{"compound": "SrCuO6I", "space_group": "P312", "method": "SevenNet-0+D3(BJ) (machine-learned potential)", "remark": "without LO-TO splitting", "ω_max(Γ) [cm^-1]": 641}
{"compound": "orthorhombic BrF₅", "space_group": "Cmc2₁", "system": "at 1.5 GPa", "method": "HSE06+D3(BJ)", "remark": "without LO-TO splitting", "ω_max(Γ) [cm^-1]": 722}
{"compound": "tetragonal Sn₄NiIr", "space_group": "P4/mmm", "method": "PBEsol", "remark": "without LO-TO splitting", "ω_max(Γ) [cm^-1]": 185}
{"compound": "tetragonal Al₄Li₃Sr₂Si", "space_group": "P4̄m2", "method": "MACE-MPA-0 (machine-learned potential)", "remark": "without LO-TO splitting", "ω_max(Γ) [cm^-1]": 372}